{"formula": "MnCr2Se3S", "sg": "Cm, No. 8", "xc": "r2SCAN", "shortest Cr–S bond length [Å]": 2.40, "shortest Mn–S bond length [Å]": 2.48, "shortest Cr–Se bond length [Å]": 2.50}
{"formula": "Pd8Al2Sb", "sg": "Imm2, No. 44", "xc": "r2SCAN", "shortest Pd–Al bond length [Å]": 2.49, "shortest Pd–Sb bond length [Å]": 2.59}
{"formula": "Li3Pa3VSe8", "sg": "R-3m, No. 166", "xc": "r2SCAN", "shortest V–Se bond length [Å]": 2.71, "shortest Li–Se bond length [Å]": 2.79, "shortest Pa–Se bond length [Å]": 2.87}
{"formula": "C6H18FeHgN4Sb2Se5", "sg": "P-1", "xc": "r2SCAN+rVV10", "shortest Sb–Se bond length [Å]": 2.56, "shortest Hg–Se bond length [Å]": 2.61}
{"formula": "Rb2TmBiS4", "sg": "P2/m, No. 10", "xc": "r2SCAN+rVV10", "shortest Tm–S bond length [Å]": 2.73, "shortest Bi–S bond length [Å]": 2.83, "shortest Rb–S bond length [Å]": 3.25}
{"formula": "La4PTeS2", "sg": "P2/m, No. 10", "xc": "r2SCAN+rVV10", "shortest La–S bond length [Å]": 2.89, "shortest La–P bond length [Å]": 3.00, "shortest La–Te bond length [Å]": 3.17}
{"formula": "Mg3ZnN", "sg": "Pm-3m, No. 221", "xc": "r2SCAN", "shortest Mg–N bond length [Å]": 2.12, "shortest Mg–Zn bond length [Å]": 3.00}
{"formula": "UTe2Br", "sg": "C2/m, No. 12", "xc": "r2SCAN+rVV10", "shortest U–Br bond length [Å]": 2.89, "shortest U–Te bond length [Å]": 3.05}
{"formula": "Fr2LiMnO4", "sg": "Cmc2_1, No. 36", "xc": "r2SCAN+U", "shortest Mn–O bond length [Å]": 1.69, "shortest Li–O bond length [Å]": 1.95, "shortest Fr–O bond length [Å]": 3.12}
{"formula": "TiO2-II", "sg": "Pbcn, No. 60", "xc": "r2SCAN", "shortest Ti–O bond length [Å]": 1.87}
{"formula": "Ta4W3Pd", "sg": "Pmmm, No. 47", "xc": "r2SCAN", "shortest Ta–W bond length [Å]": 2.74, "shortest Ta–Pd bond length [Å]": 2.80}
{"formula": "Y3PdAl3Si2", "sg": "P-62m, No. 189", "xc": "r2SCAN", "shortest Pd–Al bond length [Å]": 2.68, "shortest Al–Si bond length [Å]": 2.69, "shortest Y–Pd bond length [Å]": 2.87}